| crystal | symmetry | method | result |
|---|---|---|---|
| BFe4Y | P6/mmm | r2SCAN | orbital-resolved DOS at EF for Y 4d (eV⁻¹ per Y atom) 0.28; orbital-resolved DOS at EF for Fe 3d (eV⁻¹ per Fe atom) 0.37; orbital-resolved DOS at EF for B 2p (eV⁻¹ per B atom) 0.22 |
| Co5P3Tm | Pnma | r2SCAN | orbital-resolved DOS at EF for Tm 5d (eV⁻¹ per Tm atom) 0.26; orbital-resolved DOS at EF for Co 3d (eV⁻¹ per Co atom) 0.52; orbital-resolved DOS at EF for P 3p (eV⁻¹ per P atom) 0.13 |
| HfZn3Zr | Cmcm | r2SCAN | orbital-resolved DOS at EF for Hf 5d (eV⁻¹ per Hf atom) 1.25; orbital-resolved DOS at EF for Zr 4d (eV⁻¹ per Zr atom) 1.48; orbital-resolved DOS at EF for Zn 3d (eV⁻¹ per Zn atom) 0.024 |
| Bi2La6Se3Te | C2/m | r2SCAN+rVV10 | orbital-resolved DOS at EF for Se 4p (eV⁻¹ per Se atom) 0.044 |
| MgScHfS4 | Imma | r2SCAN | orbital-resolved DOS at EF for Sc 3d (eV⁻¹ per Sc atom) 0.79; orbital-resolved DOS at EF for Hf 5d (eV⁻¹ per Hf atom) 1.24; orbital-resolved DOS at EF for S 3p (eV⁻¹ per S atom) 0.068 |
| CN3Ti4 | R-3m | r2SCAN | orbital-resolved DOS at EF for Ti 3d (eV⁻¹ per Ti atom) 0.58; orbital-resolved DOS at EF for C 2p (eV⁻¹ per C atom) 0.088; orbital-resolved DOS at EF for N 2p (eV⁻¹ per N atom) 0.11 |
| C2HfSn2Ti3 | P3m1 | r2SCAN | orbital-resolved DOS at EF for Hf 5d (eV⁻¹ per Hf atom) 0.52; orbital-resolved DOS at EF for Ti 3d (eV⁻¹ per Ti atom) 0.76; orbital-resolved DOS at EF for Sn 5s (eV⁻¹ per Sn atom) 0.020; orbital-resolved DOS at EF for Sn 5p (eV⁻¹ per Sn atom) 0.20; orbital-resolved DOS at EF for C 2p (eV⁻¹ per C atom) 0.051 |
| Al9CaMn3 | C2/m | r2SCAN | orbital-resolved DOS at EF for Ca 3d (eV⁻¹ per Ca atom) 0.29; orbital-resolved DOS at EF for Mn 3d (eV⁻¹ per Mn atom) 0.67; orbital-resolved DOS at EF for Al 3p (eV⁻¹ per Al atom) 0.21 |